r2SCAN+rVV10 predicts that GaB2As2Sb [P3m1] has a cell volume V of 107.8 Å³, a number of atoms in the cell of 6 and a volume per atom of 17.97 Å³. r2SCAN+D3(BJ)-ATM predicts that S4TiZr [P-3m1, No. 164] has a cell volume V of 126.8 Å³ and a number of formula units Z of 1. HSE06 predicts that CoLiNaS2 [Cm, No. 8] has a cell volume V (10 atoms) of 181.9 Å³ and a volume per atom of 18.19 Å³. r2SCAN predicts that Ag2TcZn [P2/m, No. 10] has a cell volume V (80 atoms) of 1249 Å³. r2SCAN predicts that Ag2AlF5 [Cmcm, No. 63] has a cell volume V of 410.2 Å³ and a number of formula units Z of 4. PBE predicts that AgAl2Ni [R3m, No. 160] has a cell volume V (hexagonal axes, 12 atoms) of 180.9 Å³. r2SCAN predicts that TaGe2 [P6222] has a cell volume V (9 atoms) of 144.2 Å³ and a volume per atom of 16.02 Å³. revPBE+D3 predicts that Pd2TiIn [Fm-3m] has a cell volume V (Z = 4) of 253.9 Å³. r2SCAN+rVV10 predicts that AgInTe3Zn [Cm, No. 8] has a cell volume V (12 atoms) of 379.9 Å³. r2SCAN gives PuRh [Cmcm] a cell volume V of 170.5 Å³ and a number of formula units Z of 4. r2SCAN predicts that AgC2Rb [P42/mmc, No. 131] has a cell volume V of 215.5 Å³ and a number of formula units Z of 2. PET-OMAD-S (machine-learned potential) gives AlCu4GeScTi [P4/mmm, No. 123] a cell volume V of 110.0 Å³, a number of atoms in the cell of 8 and a volume per atom of 13.75 Å³. PBEsol gives Br6FeNaRb2 [Fm-3m, No. 225] (remark: not the ground state) a cell volume V (40 atoms) of 1233 Å³ and a volume per atom of 30.82 Å³. r2SCAN+rVV10 predicts that Cl8ScSn2Tl [P-1, No. 2] has a cell volume V (Z = 1) of 323.9 Å³. SCAN+rVV10 predicts that LaYO2BrI [Imm2] has a cell volume V of 555.2 Å³, a number of formula units Z of 4 and a volume per atom of 23.13 Å³. r2SCAN gives O8Pd4Sr [R-3m, No. 166] a cell volume V (hexagonal axes, 39 atoms) of 588.2 Å³. LDA predicts that MgN2Ti [I41/amd, No. 141] has a cell volume V (Z = 4) of 149.4 Å³. rMS-RPBEl predicts that CrFePt6 [P4/mmm, No. 123] has a cell volume V (Z = 1) of 115.9 Å³ and a volume per atom of 14.49 Å³. PBE predicts that HfO4V [P-4m2, No. 115] has a cell volume V of 62.47 Å³ and a number of atoms in the cell of 6. r2SCAN+D3(BJ) predicts that Br6Cu2Sn [R-3, No. 148] has a cell volume V (hexagonal axes) of 728.9 Å³, a number of atoms in the cell of 27 and a volume per atom of 27.00 Å³. r2SCAN+rVV10 gives rocksalt barium selenide a cell volume V (Z = 4) of 288.6 Å³. r2SCAN gives As2CaO8Zr [C2/m, No. 12] a cell volume V of 339.8 Å³ and a number of formula units Z of 2. PBE predicts that γ-vanadium dihydride [Fm-3m, No. 225] has a cell volume V (Z = 4) of 74.57 Å³. Stillinger-Weber (force field) gives zinc telluride [P3m1, No. 156] a cell volume V (16 atoms) of 454.2 Å³. SCAN gives gold a cell volume V of 69.69 Å³, a number of atoms in the cell of 4 and a volume per atom of 17.42 Å³. HSEsol gives NbPt4 [I4/m, No. 87] a cell volume V (Z = 2) of 151.2 Å³. WC gives Br2IK [P63/mmc, No. 194] a cell volume V (8 atoms) of 388.9 Å³ and a volume per atom of 48.62 Å³. vdW-DF-cx gives Nb3Se4 [P63/m] a cell volume V (14 atoms) of 304.2 Å³. r2SCAN predicts that Ag31Cu15Hg2O64P16 [P1, No. 1] has a cell volume V (128 atoms) of 1649 Å³. EAM (force field) gives CoFe4Pd3 [P4/mmm, No. 123] a cell volume V of 103.0 Å³ and a number of atoms in the cell of 8. PBEsol gives AgHfZr2 [P4/mmm, No. 123] a cell volume V (4 atoms) of 82.48 Å³. r2SCAN gives CTi3 [Cmcm, No. 63] a cell volume V of 214.2 Å³, a number of atoms in the cell of 16 and a volume per atom of 13.39 Å³.